Computed values

At the HSEsol level, β-ZrMo2O8 shows a unit cell volume of 559.7 Å³ and a number of atoms in the cell of 44.
At the r2SCAN level, Hf6InGaN (hafnium indium gallium nitride) (P3m1, trigonal) shows a cell volume of 168.8 Å³ and a number of atoms in the cell of 9.
According to PBEsol, Zn6S2Te3Se (P1, triclinic) has a volume of the conventional unit cell (12 atoms) of 285.5 Å³.
At the PBEsol level, Au3Cu4In2 (C2/m) shows a cell volume (18 atoms) of 276.0 Å³.
At the r2SCAN level, NiSc4N3 (nickel scandium nitride) (P63/mmc, hexagonal) shows a conventional cell volume (Z = 2) of 203.8 Å³.
According to r2SCAN+D3(BJ), BeS (beryllium sulfide) (P-3m1, trigonal) has a volume of the conventional unit cell of 62.34 Å³ and a number of formula units Z of 2.
At the HSE06 level, the Cu-Ir-Sn compound CuIr2Sn2 (C2/m, monoclinic) shows a unit cell volume (10 atoms) of 176.9 Å³.
According to SevenNet-l3i5 (machine-learned potential), CsAuIBr2 (Fmmm) (remark: doubtful) has a volume of the conventional unit cell of 1559 Å³ and a number of formula units Z of 8.